First-principles data

Co-B-Cr glass (20 at.% B and 5 at.% Cr, balance Co)
functional: DFT-r2SCAN
remark: a learned potential made the glass
harmonic phonon specific heat at 500 K: 0.481 kJ/(kg K)
harmonic phonon specific heat at 600 K: 0.489 kJ/(kg K)

YbSi3 (space group I4/mmm)
functional: DFT-r2SCAN
shear modulus μ: 62.0 GPa
E-modulus: 146 GPa
Poisson's ratio: 0.18
calculated density: 6.28 g/cm3
incompressibility K: 75.9 GPa
elastic anisotropy (universal index): 0.06

AuBiAs (space group P3m1)
functional: DFT-r2SCAN
unscreened plasma energy of the conduction electrons: 7.63 eV
unscreened plasma energy (minimum over polarisation directions): 6.91 eV
lowest plasmon energy ħω_pl: 11.58 eV
negative of the ratio of the real to the imaginary part of the permittivity at 633 nm: 1.7
solar energy absorption of an opaque layer: 16 %
VLT (10 nm film): 14 %

Au3Bi3Te5Se (space group Cm)
functional: HISS
effective mass of electrons: 0.18 m₀

Mg2TaAl5 (space group I4/mmm)
functional: DFT-r2SCAN
calculated band gap in the presence of spin-orbit coupling: 0.00 eV

ZrTa2Al4 (space group I4/mmm)
functional: PBEsol+SOC
energy of the highest-frequency phonon mode: 53 meV

Na6PdCl8 (space group Fm-3m)
functional: DFT-HSE06
calculated VBM–CBM gap: 2.59 eV

Mn2GeS4 (space group I-42m)
functional: DFT-PBEsol
polycrystalline transverse sound velocity: 2.141 km s⁻¹
ΘD (elastic): 259.1 K

Pb2Cd3S3Te2 (space group R3m)
functional: DFT-r2SCAN
volume: 32.6 Å^3/atom

film of trigonal SrMg2N2 (0001) on cubic ZnSe (110)
functional: r2SCAN+rVV10 with HSE06 band edges
valence band offset (SrMg2N2 relative to ZnSe): 0.962 eV
conduction band offset (SrMg2N2 relative to ZnSe): 1.57 eV

film of cubic NdN (100) on orthorhombic BaTiO3 (100)
functional: r2SCAN+rVV10 with HSE06 band edges
remark: 4f levels left out
valence band offset (NdN relative to BaTiO3): 2.18 eV
conduction band offset (NdN relative to BaTiO3): -0.84 eV

Hg4SSe2Te (space group I-42m)
functional: DFT (LDA)
calculated VBM–CBM gap: 0.00 eV